DFT results

Task: estimate the r2SCAN result for TmCoC₂ in Amm2.
Answer: real relative permittivity (n² − k²) at 633 nm 6.3 and imaginary permittivity ε″ at 633 nm 14

Q: What does r2SCAN give for LaInGaSn in Pmmm?
A: The real relative permittivity (n² − k²) at 633 nm is -20 and the imaginary permittivity ε″ at 633 nm is 24.

Task: estimate the r2SCAN+rVV10 result for La₃NSe₂ in C2/c.
Answer: real relative permittivity (n² − k²) at 633 nm 1.5 and imaginary permittivity ε″ at 633 nm 1.9

Q: What does r2SCAN give for ZrAgB in P3̄m1?
A: The real relative permittivity (n² − k²) at 633 nm is -8.2 and the imaginary permittivity ε″ at 633 nm is 16.

Task: estimate the r2SCAN result for Fe₂CoSn in F4̄3m.
Answer: real relative permittivity (n² − k²) at 633 nm -5.5 and imaginary permittivity ε″ at 633 nm 23

Task: estimate the r2SCAN result for IrAl₂ in Pnma.
Answer: real relative permittivity (n² − k²) at 633 nm 7.8 and imaginary permittivity ε″ at 633 nm 10

Q: What does r2SCAN give for La₂RuIn in Amm2?
A: The real relative permittivity (n² − k²) at 633 nm is -0.41 and the imaginary permittivity ε″ at 633 nm is 24.

Task: estimate the r2SCAN result for Sc3ZnC in Imma.
Answer: real relative permittivity (n² − k²) at 633 nm 8.5 and imaginary permittivity ε″ at 633 nm 13

Q: What does r2SCAN give for Sc₄Mg₃Zr in P4/mmm?
A: The real relative permittivity (n² − k²) at 633 nm is -5.1 and the imaginary permittivity ε″ at 633 nm is 15.

Q: What does r2SCAN give for CaPt₂Sn₂ in P2₁/m?
A: The real relative permittivity (n² − k²) at 633 nm is -12 and the imaginary permittivity ε″ at 633 nm is 16.

Task: estimate the r2SCAN result for Hf₅Ga₆ in Cmmm.
Answer: real relative permittivity (n² − k²) at 633 nm 2.3 and imaginary permittivity ε″ at 633 nm 17

Q: What does r2SCAN give for La₂Pt₉Zn in Cmmm?
A: The real relative permittivity (n² − k²) at 633 nm is -3.6 and the imaginary permittivity ε″ at 633 nm is 24.

Task: estimate the r2SCAN result for BaPt₂Al₃ in Cmcm.
Answer: real relative permittivity (n² − k²) at 633 nm -2.6 and imaginary permittivity ε″ at 633 nm 17

Task: estimate the r2SCAN result for Zr₆NiP₂ in P6̄2m.
Answer: real relative permittivity (n² − k²) at 633 nm 1.8 and imaginary permittivity ε″ at 633 nm 20

Task: estimate the r2SCAN result for InSn₅ in Cmmm.
Answer: real relative permittivity (n² − k²) at 633 nm -39 and imaginary permittivity ε″ at 633 nm 30

Task: estimate the r2SCAN result for Ca₂Ni₄PdAs₃ in P4̄m2.
Answer: real relative permittivity (n² − k²) at 633 nm -3.5 and imaginary permittivity ε″ at 633 nm 15

Q: What does r2SCAN+rVV10 give for Y₈Ga₃Te₄S in R3̄m?
A: The real relative permittivity (n² − k²) at 633 nm is 3.2 and the imaginary permittivity ε″ at 633 nm is 8.6.

Q: What does r2SCAN give for LaYAu2Ge2 in P3m1?
A: The real relative permittivity (n² − k²) at 633 nm is -4.0 and the imaginary permittivity ε″ at 633 nm is 30.

Task: estimate the r2SCAN result for Sr₄Au₃In in Pmm2.
Answer: real relative permittivity (n² − k²) at 633 nm -5.8 and imaginary permittivity ε″ at 633 nm 7.5

Q: What does r2SCAN give for TaW₈ in I4/mmm?
A: The real relative permittivity (n² − k²) at 633 nm is 0.67 and the imaginary permittivity ε″ at 633 nm is 25.

Task: estimate the r2SCAN result for ScZrZn17 in R3m.
Answer: real relative permittivity (n² − k²) at 633 nm 4.1 and imaginary permittivity ε″ at 633 nm 29

Task: estimate the r2SCAN result for PdCuGe in C2/m.
Answer: real relative permittivity (n² − k²) at 633 nm -7.4 and imaginary permittivity ε″ at 633 nm 21

Task: estimate the r2SCAN result for AuCu3-type ScGa₃.
Answer: real relative permittivity (n² − k²) at 633 nm -7.4 and imaginary permittivity ε″ at 633 nm 39

Q: What does r2SCAN give for Ba₂Rh₃PdSn₄ in P4̄m2?
A: The real relative permittivity (n² − k²) at 633 nm is -6.8 and the imaginary permittivity ε″ at 633 nm is 11.

Task: estimate the r2SCAN result for Zr₃Cu₄Sn₄ in Immm.
Answer: real relative permittivity (n² − k²) at 633 nm 11 and imaginary permittivity ε″ at 633 nm 22

Q: What does r2SCAN give for Ca₅Pt₂Ge in I4/mcm?
A: The real relative permittivity (n² − k²) at 633 nm is -1.6 and the imaginary permittivity ε″ at 633 nm is 16.

Task: estimate the r2SCAN result for ordered Ti₂Ga₀.₅Al₀.₅ in P4/mmm.
Answer: real relative permittivity (n² − k²) at 633 nm -2.0 and imaginary permittivity ε″ at 633 nm 25

Task: estimate the r2SCAN+rVV10 result for La₃MgO in Pmmm.
Answer: real relative permittivity (n² − k²) at 633 nm -9.2 and imaginary permittivity ε″ at 633 nm 16

Q: What does r2SCAN give for La2InSi2 in P4/mbm?
A: The real relative permittivity (n² − k²) at 633 nm is 3.7 and the imaginary permittivity ε″ at 633 nm is 23.

Q: What does r2SCAN give for GdIrCu in Imma?
A: The real relative permittivity (n² − k²) at 633 nm is 0.45 and the imaginary permittivity ε″ at 633 nm is 26.

Q: What does r2SCAN give for HfSiAs in P4/nmm?
A: The real relative permittivity (n² − k²) at 633 nm is 8.4 and the imaginary permittivity ε″ at 633 nm is 13.

Task: estimate the r2SCAN+rVV10 result for Sr₂GaBi₄ in I4/mmm.
Answer: real relative permittivity (n² − k²) at 633 nm -15 and imaginary permittivity ε″ at 633 nm 15